Q: What does mBEEF give for HfPd2O6 (#162)?
A: The cell volume V (9 atoms) is 99.61 Å³ and the volume per atom is 11.07 Å³.